First-principles data

CoC6N6H3 (P-31m) was studied in r2SCAN, where its theoretical band gap Eg equals 4.71 eV. Ag2 Be1 Ge1 S4 (I-4) was studied in GW (G0W0@r2SCAN), where its theoretical band gap Eg equals 2.80 eV.